Crystal	Space group	Theory	Remark	Result
Au2Hf	#139	r²SCAN	the magnetic order is undecided	net magnetic moment 0.17 μB/formula unit
Al2Pt2La	#139	r²SCAN	-	total spin moment per formula unit 0.00 μB
Am3NaI8	#166	r²SCAN+rVV10	-	M_tot 20.00 μB per formula unit
CoScSi3	#65	GGA-PBE	-	total magnetic moment per formula unit 0.00 μB